Simulation summary

h-boron nitride, S_N by r2SCAN+rVV10 with HSE06 band edges (remark: The perfect crystal gains by a distortion that a defect or a carrier set off in another calculation, so it is probably unstable at 0 K, and these numbers are for the undistorted form) -> emission width at 300 K (hole capture at charge 0) 0.54 eV
monoclinic AlAu₃Sc (space group C2/m) by r2SCAN -> mean Bader basin volume (Sc) 10.2 Å³, mean Bader basin volume (Au) 22.8 Å³, mean Bader basin volume (Al) 8.8 Å³
příbramite (copper antimony diselenide) (space group Pnma) by r2SCAN + SOC -> valence spin splitting 0.00 meV, valence spin splitting coefficient α 0.00 eV Å, conduction spin splitting 0.00 meV, conduction spin splitting coefficient α 0.00 eV Å
LBO (LiB3O5) (space group Pna21), (201) surface by r2SCAN -> surface energy 0.58 J/m²
rhombohedral AuK₄RbSb₂ (space group R-3m) by r2SCAN -> lowest optical phonon at the zone centre (negative if imaginary) 37.80 cm⁻¹
cubic SiZn₂ (space group Fm-3m) by vdW-DF3-opt1 -> bulk modulus 80 GPa
tetragonal Pb₃S₂Te₄Zn₃ (space group P4mm) by r2SCAN -> reflectance at 589 nm 44.94 %, refractive index at 589 nm 4.545, extinction coefficient at 589 nm 1.507, refractive index at 193 nm 1.152, extinction coefficient at 193 nm 1.863
monoclinic NbO₁₂Ti₅ (space group C2/m) by r2SCAN+U -> net moment 0.06 μB per atom
orthorhombic Au₃Ba₄Ra₂Sb₃ (space group Amm2) by r2SCAN+rVV10 -> energy of formation -0.98 eV per atom
monoclinic IGZO (space group P2/m), (W_In + Ga_Zn) complex, ordered alloy by HSE06 (remark: Ga_Zn–W_In(+4) may not be converged; W_In(+3) may not be converged) -> binding energy (positive if they attract) (Fermi level at the valence band's top) -0.73 eV, binding energy (positive if they attract) (Fermi level at mid-gap) -0.73 eV
CsCeCu2Cl8 (space group C2/m) by r2SCAN+U -> net moment 0.00 μB per atom
orthorhombic CuGa₅IrLa (space group Imm2) by r2SCAN -> interband ε2 (3 eV) 14, interband ε2 (5 eV) 8.6
monoclinic Be₃(AsO₄)₂·2H₂O (space group C2/c) by r2SCAN -> elastic constant (C44) 31.5 GPa, elastic constant (C55) 52.6 GPa, elastic constant (C66) 17.7 GPa, elastic constant (C15) 39.7 GPa, elastic constant (C25) 3.5 GPa, elastic constant (C35) 24.8 GPa
K2LaBiSe4 (space group P2/m) by PBEsol -> static permittivity 22.2
triclinic CrF₈In₂Ti (space group P-1), evaluated at temperature T = 300 K by r2SCAN+U+rVV10 -> frequency below which heat is carried (50%) 160 cm-1, frequency below which heat is carried (90%) 397 cm-1
orthorhombic CrCuK₂S₄ (space group Fddd) by r2SCAN+rVV10 -> quadrupole coupling size (Cu) 15.3 MHz, highest NQR line (Cu) 7.79 MHz, field gradient Vzz (Cr) -2.15 ×10²¹ V/m², field gradient's asymmetry (Cr) 0.32, quadrupole coupling size (Cr) 7.81 MHz, highest NQR line (Cr) 3.97 MHz
triclinic C₁₀H₆Cl₄CuF₂N₂ (space group P-1) by HSE06 -> sizes of the largest moments within atomic spheres (Cu) 0.69 μB
hexagonal O₁₁SrTa₄ (space group P6₃22), conduction electrons by HSE06 + SOC -> Seebeck coefficient at 600 K (doping 1e+18 per cm³) -707 μV/K, Seebeck coefficient at 600 K (doping 1e+19 per cm³) -509 μV/K, Seebeck coefficient at 600 K (doping 1e+20 per cm³) -313 μV/K, Seebeck coefficient at 600 K (doping 1e+21 per cm³) -130 μV/K
monoclinic AlCa₃O₁₂TbTi₃ (space group Pc) by HSE06 (remark: 4f moments left out) -> net moment 0.00 μB per atom
Hf3Pd2Al4 (space group C2/m) by r2SCAN -> reflectance (450 nm) 45 %, reflectance (550 nm) 49 %, reflectance (633 nm) 51 %, reflectance (650 nm) 52 %
SbOCl (space group P21/c), (100) surface, ending in Cl over Sb and Cl, from the bulk band edges by r2SCAN -> surface electron affinity 3.53 eV
cubic TiV₄W(100) surface (space group F-43m) by the study of adsorption in HSE06+D4 (starting from r2SCAN's structures) -> adsorption energy of H by HSE06+D4 -1.42 eV
Ba2Zn3F10 (space group C2/m) by r2SCAN -> bulk modulus 76 GPa
monoclinic Ag₂Ba₃Pd₄ (space group C2/m) by r2SCAN -> states at the Fermi level per eV per atom of its element (Ba 5d) 0.33, states at the Fermi level per eV per atom of its element (Pd 4d) 0.25, states at the Fermi level per eV per atom of its element (Ag 4d) 0.055
cubic cadmium perrhenate (space group Pa-3), carriers: electrons by HSE06 with spin-orbit coupling where it matters, at 300 K -> density-of-states mass of the electrons in HSE06 4.71 mₑ
orthorhombic AlCuZr (space group Imm2) by r2SCAN -> volume 16.8 Å³ per atom
hexagonal MgZn₄Zr (space group P6/mmm) by r2SCAN -> quadrupole coupling size (Zr) 10.5 MHz, highest NQR line (Zr) 3.15 MHz, field gradient Vzz (Zn) 7.58 ×10²¹ V/m², field gradient's asymmetry (Zn) 0.00, quadrupole coupling size (Zn) 22.4 MHz, highest NQR line (Zn) 6.71 MHz
NaBa3BiO6 (space group R-3c) by r2SCAN -> rms displacement along one axis at 0 K (Na) 0.065 Å, rms displacement along one axis at 0 K (Ba) 0.036 Å, rms displacement along one axis at 0 K (Bi) 0.027 Å, rms displacement along one axis at 0 K (O) 0.063 Å
Sc2CuSb4 (space group P-4m2) by r2SCAN -> colour CIELAB (L*) 78, colour CIELAB (a*) 0.00, colour CIELAB (b*) -2, colour CIELAB (C*) 2
monoclinic Cd₅S₂Se₃(100) surface (space group C2), 14.2 Å slab by r2SCAN+rVV10 -> surface ionization energy 6.00 eV
monoclinic Br₆Ca₂Mg (space group C2/m) by r2SCAN+rVV10 shifted to the HSE06 gap -> refractive index at long wavelengths 1.80, electronic permittivity 3.23, refractive index at 589 nm 1.83, birefringence at long wavelengths 0.034, birefringence at 589 nm 0.037, Abbe number 35
Ba2AuIn4Ge3 (space group C222), Sb substituting for Ge (4-fold site), 1 in 9 by r2SCAN -> lattice constant a 7.113 Å, lattice constant b 7.128 Å, lattice constant c 10.79 Å, mean distance from the doped site to its 4 nearest neighbours 2.976 Å, change in volume per atom 1.486 %